Computed values

- Sr$_{3}$PoO$_{6}$ (space group #14): DFT-r2SCAN energy above the ground-state hull 0.0 meV atom⁻¹, cohesion energy 4.79 eV atom⁻¹, ρ$_{calc}$ 5.98 g cm⁻³, energy of formation including the spin-orbit interaction -2.258 eV atom⁻¹
- KPd2S3 (space group R-3m): DFT-r2SCAN energy above the ground-state hull 0.0 meV atom⁻¹, cohesion energy 3.71 eV atom⁻¹, ρ$_{calc}$ 4.21 g cm⁻³
- Sr$_{2}$ZnPoO$_{6}$ (space group #12): DFT-r2SCAN energy above the ground-state hull 0.0 meV atom⁻¹, cohesion energy 4.42 eV atom⁻¹, ρ$_{calc}$ 6.76 g cm⁻³, energy of formation including the spin-orbit interaction -1.923 eV atom⁻¹
- CsTiSe$_{3}$ (space group #2): r2SCAN+rVV10 energy above the ground-state hull 10 meV atom⁻¹, cohesion energy 4.07 eV atom⁻¹, ρ$_{calc}$ 4.51 g cm⁻³
- C$_{11}$H$_{16}$ClN$_{3}$O$_{6}$S$_{2}$ (space group #2): r2SCAN+rVV10 energy above the ground-state hull 289 meV atom⁻¹, cohesion energy 4.47 eV atom⁻¹, ρ$_{calc}$ 1.70 g cm⁻³
- RbAgPuCl$_{6}$ (space group #163): r2SCAN+rVV10 energy above the ground-state hull 37 meV atom⁻¹, cohesion energy 3.59 eV atom⁻¹, ρ$_{calc}$ 3.70 g cm⁻³, energy of formation including the spin-orbit interaction -1.868 eV atom⁻¹
- Mn$_{3}$GeBr$_{8}$ (space group #166): r2SCAN+U+rVV10 energy above the ground-state hull 7 meV atom⁻¹, ρ$_{calc}$ 4.40 g cm⁻³
- KCa$_{2}$NpO$_{6}$ (space group #146): DFT-r2SCAN energy above the ground-state hull 72 meV atom⁻¹, cohesion energy 5.52 eV atom⁻¹, ρ$_{calc}$ 4.74 g cm⁻³, energy of formation including the spin-orbit interaction -2.918 eV atom⁻¹
- TiAtCl$_{2}$ (space group #38): r2SCAN+U+rVV10 energy above the ground-state hull 0.0 meV atom⁻¹, ρ$_{calc}$ 4.31 g cm⁻³, energy of formation including the spin-orbit interaction -1.398 eV atom⁻¹
- C11H15CrN2O10 (space group C2/c): r2SCAN+rVV10 energy above the ground-state hull 149 meV atom⁻¹, cohesion energy 4.86 eV atom⁻¹, ρ$_{calc}$ 1.84 g cm⁻³
- cupric fluoride (space group #60): DFT-r2SCAN energy above the ground-state hull 7 meV atom⁻¹, cohesion energy 3.71 eV atom⁻¹, ρ$_{calc}$ 4.95 g cm⁻³ [observed: CuF2 (P21/c): cohesive energy 3.55 eV per atom (heats of formation), density 4.85 g/cm³]
- SrIn$_{2}$PaI$_{8}$ (space group #10): r2SCAN+rVV10 energy above the ground-state hull 71 meV atom⁻¹, cohesion energy 3.22 eV atom⁻¹, ρ$_{calc}$ 4.71 g cm⁻³, energy of formation including the spin-orbit interaction -1.059 eV atom⁻¹
- Sr(BF4)F (space group C2/c): DFT-r2SCAN energy above the ground-state hull 99 meV atom⁻¹, cohesion energy 5.31 eV atom⁻¹, ρ$_{calc}$ 2.53 g cm⁻³
- triclinic orthoboric acid (space group #2): r2SCAN+rVV10 energy above the ground-state hull 0.0 meV atom⁻¹, cohesion energy 4.76 eV atom⁻¹, ρ$_{calc}$ 1.69 g cm⁻³ [observed: cohesive energy 3057.5 kJ/mol (298 K, standard enthalpy of atomisation), density 1.48 g/cm³ (sassolite, triclinic)]
- BaAg$_{2}$RuBr$_{8}$ (space group #2): r2SCAN+rVV10 energy above the ground-state hull 43 meV atom⁻¹, cohesion energy 3.15 eV atom⁻¹, ρ$_{calc}$ 5.31 g cm⁻³
- Ba$_{3}$PuSe$_{7}$ (space group #44): r2SCAN+rVV10 energy above the ground-state hull 7 meV atom⁻¹, cohesion energy 4.44 eV atom⁻¹, ρ$_{calc}$ 5.96 g cm⁻³, energy of formation including the spin-orbit interaction -1.782 eV atom⁻¹
- Tl$_{2}$HgSiTe$_{4}$ (space group #121): r2SCAN+rVV10 energy above the ground-state hull 0.0 meV atom⁻¹, cohesion energy 2.79 eV atom⁻¹, ρ$_{calc}$ 7.58 g cm⁻³, energy of formation including the spin-orbit interaction -0.223 eV atom⁻¹ [observed: density 7.687 g/cm³ (tetragonal, X-ray density)]
- Rb$_{3}$CePr$_{2}$S$_{6}$ (space group #12): r2SCAN+rVV10 (remark: 4f levels left out) energy above the ground-state hull 0.0 meV atom⁻¹, ρ$_{calc}$ 4.08 g cm⁻³, total magnetic moment without the Pr 4f contribution 1 μB per formula unit
- C$_{20}$H$_{20}$CuN$_{10}$O$_{8}$ (space group #2): r2SCAN+rVV10 energy above the ground-state hull 353 meV atom⁻¹, cohesion energy 4.83 eV atom⁻¹, ρ$_{calc}$ 1.73 g cm⁻³
- spinel Y2CdS4 (space group Fd-3m): r2SCAN+rVV10 energy above the ground-state hull 6 meV atom⁻¹, cohesion energy 5.14 eV atom⁻¹, ρ$_{calc}$ 3.95 g cm⁻³ [observed: density 3.94 g/cm³ (spinel, calculated from X-ray cell)]
- Fr$_{2}$PbI$_{2}$Cl$_{2}$ (space group #139): r2SCAN+rVV10 energy above the ground-state hull 0.0 meV atom⁻¹, ρ$_{calc}$ 5.28 g cm⁻³, energy of formation including the spin-orbit interaction -1.607 eV atom⁻¹
- LaTaPt2Sn2 (space group Pmn21): DFT-r2SCAN energy above the ground-state hull 44 meV atom⁻¹, cohesion energy 5.80 eV atom⁻¹, ρ$_{calc}$ 11.2 g cm⁻³, energy of formation including the spin-orbit interaction -0.834 eV atom⁻¹
- sodium hexachlororhodate (space group #163): DFT-r2SCAN energy above the ground-state hull 11 meV atom⁻¹, cohesion energy 3.25 eV atom⁻¹, ρ$_{calc}$ 2.66 g cm⁻³
- C$_{6}$H$_{14}$CuN$_{2}$O$_{6}$ (space group #4): r2SCAN+rVV10 energy above the ground-state hull 139 meV atom⁻¹, cohesion energy 4.37 eV atom⁻¹, ρ$_{calc}$ 1.93 g cm⁻³
- Tl$_{2}$YInCl$_{6}$ (space group #146): r2SCAN+rVV10 energy above the ground-state hull 60 meV atom⁻¹, cohesion energy 3.71 eV atom⁻¹, ρ$_{calc}$ 4.51 g cm⁻³, energy of formation including the spin-orbit interaction -1.713 eV atom⁻¹
- KAgSeCl$_{6}$ (space group #149): r2SCAN+rVV10 energy above the ground-state hull 66 meV atom⁻¹, cohesion energy 2.54 eV atom⁻¹, ρ$_{calc}$ 2.86 g cm⁻³
- NaTbP$_{4}$O$_{12}$ (space group #14): DFT-r2SCAN (remark: 4f levels left out) energy above the ground-state hull 0.0 meV atom⁻¹, ρ$_{calc}$ 3.64 g cm⁻³
- PbFeF$_{5}$ (space group #15): r2SCAN+U energy above the ground-state hull 35 meV atom⁻¹, ρ$_{calc}$ 5.32 g cm⁻³, energy of formation including the spin-orbit interaction -2.536 eV atom⁻¹
- Ti$_{2}$FeNiBi$_{2}$ (space group #122): DFT-r2SCAN energy above the ground-state hull 46 meV atom⁻¹, cohesion energy 4.08 eV atom⁻¹, ρ$_{calc}$ 9.43 g cm⁻³, energy of formation including the spin-orbit interaction -0.161 eV atom⁻¹
- RbPaNb$_{2}$O$_{8}$ (space group #164): DFT-r2SCAN energy above the ground-state hull 101 meV atom⁻¹, cohesion energy 6.58 eV atom⁻¹, ρ$_{calc}$ 4.26 g cm⁻³, energy of formation including the spin-orbit interaction -3.026 eV atom⁻¹
- CaAgCl$_{4}$ (space group #109): r2SCAN+rVV10 energy above the ground-state hull 43 meV atom⁻¹, cohesion energy 3.42 eV atom⁻¹, ρ$_{calc}$ 3.06 g cm⁻³
- ordered Na$_{0.75}$Li$_{0.25}$I (space group #65): r2SCAN+rVV10 energy above the ground-state hull 8 meV atom⁻¹, cohesion energy 2.79 eV atom⁻¹, ρ$_{calc}$ 3.88 g cm⁻³, energy of formation including the spin-orbit interaction -1.422 eV atom⁻¹